r²SCAN gives Cs4 Np3 O12 Sr1 (space group No. 229) a V/N of 17.4 Å³/atom. r²SCAN predicts that CaBi2SnO6 (space group R3) (-0.5% uniaxial strain along [11-20]) has a lowest optical phonon frequency at Γ (imaginary shown as negative) of 64.90 cm^-1, a direction-averaged optical dielectric constant of 5.037 and a polarization-averaged long-wavelength refractive index of 2.244. r2SCAN+rVV10 gives Hf2 Se1 Te3 (space group No. 164) a reflectance (λ = 450 nm) of 28 %, a reflectance (λ = 550 nm) of 42 %, a reflectance (λ = 633 nm) of 42 % and a reflectance (λ = 650 nm) of 42 %. r2SCAN+rVV10 predicts that Co1 Er6 Te2 (space group No. 38) has a density of electronic states at εF of 0.85 per eV per atom. GGA-PBEsol gives Al1 B2 Ga1 N4 (space group No. 160) (at 20 GPa) a V/N of 7.8 Å³/atom. HSE06+D3 gives O8 Ti3 Zr1 (space group No. 122) a computed bandgap energy of 3.87 eV. r²SCAN gives Ru1 Ta3 W1 (space group No. 63) a Ta 5d projected DOS at the Fermi level (states/eV per Ta atom) of 0.23, a W 5d projected DOS at the Fermi level (states/eV per W atom) of 0.17 and a Ru 4d projected DOS at the Fermi level (states/eV per Ru atom) of 0.19. r²SCAN predicts that C3 La2 N6 (space group No. 12) has a per-axis rms displacement of La atoms from equilibrium at 298 K of 0.082 Å, a per-axis rms displacement of C atoms from equilibrium at 298 K of 0.096 Å and a per-axis rms displacement of N atoms from equilibrium at 298 K of 0.111 Å. PET-OMAD-S (machine-learned potential) gives Al1 O4 W1 (space group No. 65) (+1% biaxial strain in the (001) plane) a lowest optical phonon frequency at Γ (imaginary shown as negative) of 147.8 cm^-1. r2SCAN+rVV10 gives La6P2N (space group P21/c) a nearest-neighbour bond length d(La–N) of 2.53 Å and a nearest-neighbour bond length d(La–P) of 3.01 Å. r2SCAN+SOC gives free carriers (electrons) in O2 Te1 (space group No. 15) a thermoelectric power at 600 K and a carrier density of 1e+18 cm⁻³ of -594 μV/K, a thermoelectric power at 600 K and a carrier density of 1e+19 cm⁻³ of -397 μV/K, a thermoelectric power at 600 K and a carrier density of 1e+20 cm⁻³ of -211 μV/K and a thermoelectric power at 600 K and a carrier density of 1e+21 cm⁻³ of -92 μV/K. r2SCAN+SOC predicts that Bi2 Nb3 P2 Zr1 (space group No. 156) has an electronic density of states near the Fermi level (within about 0.2 eV) of 0.559 states/eV per atom. GAM gives Mo3 S4 (space group No. 148) (+1.5% shear strain between [11-20] and [0001]) a strain energy of 0.324 meV/atom and a stress in shear of 0.378 GPa. r²SCAN predicts that Mg2MnTi3S8 (space group R-3m) has a titanium electric field gradient (EFG) asymmetry parameter of 0.78, a modulus of the titanium nuclear quadrupole coupling e²Qq/h of 10.6 MHz and a highest zero-field quadrupole resonance frequency of the Ti nuclei of 2.13 MHz. r2SCAN+rVV10 predicts that Ba1 Sn1 Te2 (space group No. 14) has a cv at 298 K of 0.192 J/(g K). r²SCAN predicts that Pd2 Zn9 Zr3 (space group No. 71) has a density of electronic states at εF of 0.35 per eV per atom. r2SCAN+rVV10 predicts that C12H22ClNO4 (space group No. 4) has a m*_DOS (electrons) of 15 m0, an effective density of states at the conduction band edge at 300 K of 1.5e+21 per cm³, a spacing of the two lowest CBs of 0.00 eV, a hole mass of 18 m0, a mdh* of 11 m0 and a 300 K effective density of valence-band states NV of 8.8e+20 per cm³. r2SCAN+rVV10 gives Ba1 I8 Sn3 (space group No. 166) a computed monolayer band gap of 2.49 eV, a computed Eg,dir (monolayer) of 2.90 eV and a computed energy gap of an isolated layer including spin–orbit effects of 2.31 eV. r²SCAN predicts that As3 La1 Zn3 (space group No. 62) has an energy above the ground-state hull of 0.0 meV/atom, a cohesive energy of the solid of 3.14 eV atom⁻¹ and a D_calc of 6.22 g cm⁻³. SevenNet-0 (machine-learned potential) gives PbSi5C4Ge2 (space group P3m1) (remark: doubtful: it relaxed to a cell whose proportions differ from the given one's by over 8%) a lowest optical phonon frequency at Γ (imaginary shown as negative) of 35.15 cm^-1. r²SCAN predicts that Au replacing Cu in Ag3 Cu1 F8 (space group No. 166) (1 in 4) has a computed E_gap (HOMO-LUMO) of 0.000 eV. HSE predicts that Zn2Sb2O7 (space group C2/m) has a shortest bond length from Sb to its first coordination sphere of 1.894 Å and a distance from antimony to the furthest atom in its first coordination sphere of 2.014 Å. r2SCAN+rVV10 gives Pb1 S3 Te1 (space group No. 62) a S 3p orbital occupancy per atom of 4.6 and a S 3p-band center vs. VBM (occupied states) of -2.54 eV. r2SCAN+rVV10 gives GaAl(H2S)BrCl5·H2O (space group No. 2) a V/N of 20.8 Å³/atom. MACE-MPA-0 (machine-learned potential) gives Hf1 Mn1 Ru2 Sc2 (space group No. 139) a V/N of 16.9 Å³/atom. r²SCAN predicts that Ga2 In1 Sc1 (space group No. 123) has a ρλ figure of merit along the worst transport axis of 13.0 ×10⁻¹⁶ Ω m². r2SCAN+rVV10 gives As1 Bi1 Hg1 (space group No. 63) a Drude plasma frequency of 5.68 eV, a root mean square (RMS) electron velocity on the Fermi surface of 10.4 ×10⁵ m/s, a resistivity–mean free path product (ρλ) of 17.3 ×10⁻¹⁶ Ω m², an ωp,min of 3.28 eV, a maximum plasma frequency of 6.82 eV and a resistivity–mean free path product along the best axis of 12.0 ×10⁻¹⁶ Ω m². GGA-PBEsol gives Bi1 S2 Sc1 (space group No. 15) (-2.4% uniaxial strain along [010], other dimensions held) a lowest optical phonon frequency at Γ (imaginary shown as negative) of 37.57 cm^-1. PBEsol+D4 predicts that Ag1 Bi1 F4 (space group No. 123) has a polycrystalline shear modulus in the Voigt-Reuss-Hill approximation of 25.11 GPa, an isotropic Young's modulus in the Voigt–Reuss–Hill (VRH) scheme of 68.42 GPa, an elastic tensor component C11 of 140.4 GPa, an elastic tensor component C12 of 72.17 GPa and an elastic tensor component C13 of 56.39 GPa. r²SCAN gives Al1 Ir2 Zn1 (space group No. 123) a D_calc of 14.66 g cm⁻³ and an average distance from each atom to its closest neighbor of 2.598 Å. r²SCAN predicts that Ga1 Ge1 Si1 V9 (space group No. 25) has an average net Bader charge per V atom of 0.45 e, an average net Bader charge per Ga atom of -1.18 e, an average net Bader charge per Ge atom of -1.42 e and an average net Bader charge per Si atom of -1.48 e. r2SCAN+rVV10 predicts that Cl2 Ge1 I1 K1 (space group No. 11) has an effective mass of electrons of 0.33 m0.